According to LDA, Hf3Pt2NiAl3 in P-62m has a unit cell volume (9 atoms) of 144.3 Å³.